Simulation summary

r²SCAN+rVV10 predicts that PuK₂Se₃ in C2/m has an E_above_hull of 0.0 meV per atom, an atomisation energy per atom of 3.89 eV atom⁻¹, a crystal density of 5.08 g/cc and a formation energy with SOC of -1.621 eV atom⁻¹.
r²SCAN+rVV10 gives C₁₄H₁₄B₂N₂O₁₂Pt in P1̄ an E_above_hull of 231 meV per atom, an atomisation energy per atom of 5.19 eV atom⁻¹, a crystal density of 2.40 g/cc and a formation energy with SOC of -0.678 eV atom⁻¹.
r2SCAN predicts that GdO(OH) in P21/m has an E_above_hull of 0.0 meV per atom, an atomisation energy per atom of 5.79 eV atom⁻¹ and a crystal density of 6.81 g/cc.
r²SCAN+rVV10 gives ZnIBr in Ima2 an E_above_hull of 31 meV per atom, an atomisation energy per atom of 2.35 eV atom⁻¹, a crystal density of 4.40 g/cc and a formation energy with SOC of -0.801 eV atom⁻¹.
r²SCAN+rVV10 gives C₁₇H₂₀F₂N₄O₃S in P1 an E_above_hull of 305 meV per atom, an atomisation energy per atom of 4.69 eV atom⁻¹ and a crystal density of 1.60 g/cc.
r2SCAN predicts that MoBaO₄ in Pnma has an E_above_hull of 41 meV per atom, an atomisation energy per atom of 5.89 eV atom⁻¹ and a crystal density of 4.82 g/cc. Measurements on MoBaO4 (I41/a) find a density of 4.975 g/cm³ (298 K).
r²SCAN+rVV10 predicts that C₁₂H₁₆BrNO₃ in P1̄ has an E_above_hull of 197 meV per atom, an atomisation energy per atom of 4.65 eV atom⁻¹ and a crystal density of 1.70 g/cc.
r²SCAN+rVV10 gives Ni2(m-dobdc) (C₈H₂Ni₂O₆) an E_above_hull of 265 meV per atom, an atomisation energy per atom of 5.77 eV atom⁻¹ and a crystal density of 1.21 g/cc.